{"compound": "ZrMoN2", "space_group": "Pnma", "method": "HSE", "DOS within ~0.4 eV of EF [states/eV per atom]": 0.220}
{"compound": "ScRhNi4", "space_group": "F-43m", "system": "Co_Ni, substitution level 1/16", "method": "GGA-PBEsol", "DOS within ~0.4 eV of EF [states/eV per atom]": 1.542, "electron spin polarization in an energy window around EF [%]": -28.29, "net spin magnetic moment per cell [μB]": 8.333, "maximum local spin moment [μB]": 1.600}
{"compound": "VRu4Ge3", "space_group": "I4/mmm", "system": "Vac_Ru^×, calculated in a cell of 32 atoms", "method": "GGA-PBEsol", "DOS within ~0.4 eV of EF [states/eV per atom]": 0.558, "electron spin polarization in an energy window around EF [%]": 18.68, "net spin magnetic moment per cell [μB]": 0.993, "maximum local spin moment [μB]": 0.508}
{"compound": "HfZr2Ti4N7", "space_group": "R3m", "system": "Pb_Ti (site 1 of 4), 8.33% Pb doping", "method": "r²SCAN", "DOS within ~0.4 eV of EF [states/eV per atom]": 0.362}
{"compound": "Zr4BTe4", "space_group": "C2/m", "system": "Se_Te (4-fold site), substitution level 1/12", "method": "GGA-PBEsol", "DOS within ~0.4 eV of EF [states/eV per atom]": 0.367}
{"compound": "Co2C", "space_group": "Pbcn", "system": "at the lattice parameters of Co2N", "method": "r²SCAN", "DOS within ~0.4 eV of EF [states/eV per atom]": 1.115, "isotropic shear modulus μ (Hill approximation) [GPa]": 96.29, "Young's modulus E in the Hill approximation [GPa]": 260.4, "Poisson's ratio (Hill)": 0.352, "polycrystalline longitudinal sound velocity [km s⁻¹]": 7.205, "transverse elastic wave velocity in the polycrystal [km s⁻¹]": 3.443}
{"compound": "La6PAs5", "space_group": "C2/m", "system": "+3% shear, axes [001] and [010]", "method": "BEEF-vdW", "DOS within ~0.4 eV of EF [states/eV per atom]": 0.136, "elastic strain energy [meV/atom]": 3.394, "τ [GPa]": 1.216}
{"compound": "FeCoPt4Ni6", "space_group": "Immm", "method": "GGA-PBEsol", "DOS within ~0.4 eV of EF [states/eV per atom]": 1.198, "electron spin polarization in an energy window around EF [%]": -48.16, "maximum local spin moment [μB]": 2.971, "energy of mixing ΔE_mix (reference states: FePt5Ni6 and FeCo5Ni6, both in space group Immm) [meV/atom]": -14.53}
{"compound": "NbW3S4Se4", "space_group": "Imm2", "system": "+2% uniaxial strain along [001]", "method": "vdW-DF-C09", "DOS within ~0.4 eV of EF [states/eV per atom]": 0.302}
{"compound": "Be8HfSc3", "space_group": "Fmmm", "method": "GGA-PBEsol", "DOS within ~0.4 eV of EF [states/eV per atom]": 0.650}
{"compound": "LaZrScSi", "space_group": "Amm2", "system": "1/1 SL", "method": "r2SCAN+D3(BJ)", "DOS within ~0.4 eV of EF [states/eV per atom]": 1.129}
{"compound": "Re3Pt5", "space_group": "Cmmm", "method": "r²SCAN", "DOS within ~0.4 eV of EF [states/eV per atom]": 1.069}
{"compound": "Sc3AuIn2", "space_group": "P4/mmm", "method": "optB88-vdW", "DOS within ~0.4 eV of EF [states/eV per atom]": 0.908}
{"compound": "TaV7Cr2Mn2", "space_group": "I4mm", "method": "GGA-PBEsol", "DOS within ~0.4 eV of EF [states/eV per atom]": 0.883, "energy of mixing ΔE_mix (reference states: V4CrMn and Ta4CrMn, both in space group P4/mmm) [meV/atom]": 19.89}
{"compound": "SmRu3B2", "space_group": "P6/mmm", "method": "HSE03", "DOS within ~0.4 eV of EF [states/eV per atom]": 0.523, "electron spin polarization in an energy window around EF [%]": 28.67, "maximum local spin moment [μB]": 5.192}
{"compound": "In3Bi3Se7S", "space_group": "R3m", "method": "v2-sregTM", "DOS within ~0.4 eV of EF [states/eV per atom]": 0.253}
{"compound": "Fe3GaSi2", "space_group": "P6/mmm", "method": "HSE12", "DOS within ~0.4 eV of EF [states/eV per atom]": 0.246, "maximum local spin moment [μB]": 2.779}
{"compound": "TaV", "space_group": "P4/mmm", "system": "3/3 SL", "method": "vdW-DF3-opt2", "DOS within ~0.4 eV of EF [states/eV per atom]": 1.453}
{"compound": "Sr2Ag3Zn4Sn", "space_group": "P-4m2", "method": "BEEF-vdW", "DOS within ~0.4 eV of EF [states/eV per atom]": 0.456}
{"compound": "Hf4NbMoC6", "space_group": "C2/m", "method": "HISS", "DOS within ~0.4 eV of EF [states/eV per atom]": 0.193}
{"compound": "Ru2Ir9Co", "space_group": "P4/mmm", "system": "+1% equibiaxial strain in (100), other strain components zero", "method": "GGA-PBEsol", "DOS within ~0.4 eV of EF [states/eV per atom]": 1.030, "electron spin polarization in an energy window around EF [%]": -1.26, "elastic strain energy [meV/atom]": 6.912, "mean biaxial stress (tension positive) [GPa]": 8.071}
{"compound": "La2Pt3InGa4", "space_group": "C222", "system": "Pb substituting for Ga (site 1 of 3), 1 in 12", "method": "HSE", "DOS within ~0.4 eV of EF [states/eV per atom]": 0.422}
{"compound": "RhCo2Al3", "space_group": "P4/mmm", "method": "HSE", "DOS within ~0.4 eV of EF [states/eV per atom]": 0.241, "electron spin polarization in an energy window around EF [%]": 15.58, "maximum local spin moment [μB]": 0.850}
{"compound": "SrCa2LaIr", "space_group": "P4/mmm", "system": "Sc_Sr, 25% Sc doping", "method": "GGA-PBEsol", "DOS within ~0.4 eV of EF [states/eV per atom]": 0.839}
{"compound": "Ta2VCu", "space_group": "P42/mmc", "method": "BEEF-vdW", "DOS within ~0.4 eV of EF [states/eV per atom]": 1.204, "electron spin polarization in an energy window around EF [%]": 6.17, "maximum local spin moment [μB]": 0.552}
{"compound": "Ir4Mn", "space_group": "C2/m", "system": "pressurized to 4 GPa", "method": "rMS-RPBEl", "DOS within ~0.4 eV of EF [states/eV per atom]": 0.827, "maximum local spin moment [μB]": 2.995}
{"compound": "HfZr2PtTe8", "space_group": "P3m1", "system": "V_Zr^× (site 1 of 2), calculated in a cell of 36 atoms", "method": "rVV10", "DOS within ~0.4 eV of EF [states/eV per atom]": 0.452}
{"compound": "IrGe4", "space_group": "P3121", "system": "Y_Ir, substitution level 1/6", "method": "GGA-PBEsol", "DOS within ~0.4 eV of EF [states/eV per atom]": 0.317}
{"compound": "rock-salt TaC", "space_group": "Fm-3m", "method": "TM", "DOS within ~0.4 eV of EF [states/eV per atom]": 0.309}
{"compound": "Ti4CoAu8Al3", "space_group": "P4/mmm", "system": "pressurized to 8 GPa", "method": "GGA-PBEsol", "DOS within ~0.4 eV of EF [states/eV per atom]": 0.827, "electron spin polarization in an energy window around EF [%]": -18.44, "maximum local spin moment [μB]": 1.443}
{"compound": "Pt3In", "space_group": "C2/m", "system": "Ge_In, substitution level 1/8", "method": "HSE", "DOS within ~0.4 eV of EF [states/eV per atom]": 0.375}
{"compound": "BaRh2In9", "space_group": "P6/mmm", "system": "Pd_Rh, substitution level 1/4", "method": "MS-B86bl", "DOS within ~0.4 eV of EF [states/eV per atom]": 0.329}